CrFeAs in P4/nmm, #129 by DFT (PBEsol) (remark: doubtful) → cell volume V 75.13 Å³, number of formula units Z 2